First-principles data

r2SCAN+U gives triclinic MgFe<sub>4</sub>MoO<sub>8</sub> [P-1] a total magnetic moment of 0.00 μB per formula unit.

r2SCAN predicts that trigonal BaNb<sub>2</sub>O<sub>6</sub> [P-31m] has a net magnetisation of 0.00 μB per formula unit.

r2SCAN+rVV10 predicts that YNiGa [Pnma] has a magnetic moment of 0.00 μB per formula unit.

r2SCAN gives wurtzite-derived Mg<sub>2</sub>PN<sub>3</sub> a magnetic moment of 0.00 μB/formula unit.

r2SCAN+rVV10 predicts that Bi3GaO6 [Cmc21] has a net magnetic moment of 0.00 μB per formula unit.

r2SCAN gives Rb2Pd(IO3)6 [R-3] a magnetic moment of 0.00 μB per formula unit.

r2SCAN gives orthorhombic La<sub>2</sub>ThTe<sub>5</sub> [Pnma] a magnetic moment of 0.00 μB per formula unit.

r2SCAN+U gives rhombohedral BaCo<sub>2</sub>(PO<sub>4</sub>)<sub>2</sub> [R-3] (remark: the magnetic order is undecided) a total spin moment of 6.00 μB per formula unit.

optB88-vdW gives orthorhombic LaCo<sub>2</sub>Ni<sub>2</sub>Zn [Ama2] (remark: another spin order may be lower) a total spin moment of 2.14 μB/formula unit.

r2SCAN predicts that hexagonal LaCuSi [P-6m2] has a total magnetic moment per formula unit of 0.00 μB.

r2SCAN gives LiCu5Al3 [P-62m] a total magnetic moment per formula unit of 0.00 μB.

r2SCAN+rVV10 gives hexagonal Ca<sub>2</sub>ZrO<sub>3</sub> [P6<sub>3</sub>/mmc] a total spin moment of 0.00 μB per formula unit.

PBE gives hexagonal HfNiAl [P-62m] a total magnetic moment of 0.00 μB per formula unit.

rSCAN gives orthorhombic MgVO<sub>3</sub> [Cmcm] (remark: other calculations of this phase find no net moment) a net magnetic moment of 1.0 μB/formula unit.

r2SCAN predicts that tetragonal Co<sub>2</sub>Ni [I4/mmm] has a magnetic moment of 4.40 μB per formula unit.

r2SCAN+D4 predicts that C3H2N2Cl4 [Cm] has a total magnetic moment of 0.00 μB/formula unit.

r2SCAN+rVV10 predicts that rhombohedral AuCrS2 [R-3m, No. 166] has a magnetic moment of 0.00 μB per formula unit.

r2SCAN+rVV10 gives tetragonal Cs<sub>2</sub>Ag<sub>2</sub>ZrSe<sub>4</sub> [P4<sub>2</sub>/mcm] a total magnetic moment of 0.00 μB per formula unit.

TM gives tetragonal CrTi<sub>2</sub>NbN<sub>4</sub> [I-4m2] (remark: another spin order may be lower) a magnetic moment per formula unit of 2.60 μB.

r2SCAN+U+rVV10 gives monoclinic Sr<sub>3</sub>Fe<sub>3</sub>O<sub>8</sub> [Cm] a net magnetic moment of 4.00 μB per formula unit.

HSEsol predicts that spinel FeCr<sub>2</sub>S<sub>4</sub> has a magnetic moment of 2.00 μB/formula unit.

r2SCAN gives hexagonal PdVSe<sub>4</sub> [P6<sub>3</sub>/mmc] (remark: the magnetic order is undecided) a magnetic moment of 0.00 μB/formula unit.

r2SCAN+rVV10 predicts that monoclinic Li(H<sub>2</sub>Se)(SeH) [C2/m] has a magnetic moment of 0.00 μB/formula unit.

r2SCAN predicts that rhombohedral KCrSe<sub>2</sub> [R-3m] (remark: the magnetic order is undecided) has a magnetic moment per formula unit of 3.0 μB.

HSEsol gives orthorhombic SrCuScSe<sub>3</sub> [Cmcm] a total spin moment per formula unit of 0.00 μB.

r2SCAN gives rhombohedral KGdPt<sub>3</sub>Sn [R3m] a net magnetic moment of 7.29 μB/formula unit.

r2SCAN gives rhombohedral TiVI<sub>6</sub> [R3] a total magnetic moment of 3.00 μB per formula unit.

r2SCAN predicts that Au2RuO3 [P21/c] has a total magnetic moment of 0.00 μB/formula unit.

r2SCANh predicts that triclinic Cr<sub>6</sub>O<sub>11</sub> [P-1] has a net magnetisation per formula unit of 14.00 μ_B.

r2SCAN+U predicts that tetragonal Ba<sub>2</sub>CaMoO<sub>6</sub> [I4/m] has a magnetic moment of 0.00 μB/formula unit.

HSEsol predicts that rhombohedral Ti<sub>3</sub>Co<sub>2</sub>PtGe<sub>3</sub> [R32] (remark: another spin order may be lower) has a magnetic moment per formula unit of 2.62 μB.

r2SCAN+rVV10 predicts that monoclinic K<sub>2</sub>PaCl<sub>6</sub> [P2<sub>1</sub>/c] (remark: the magnetic order is undecided) has a total spin moment per formula unit of 1.00 μB.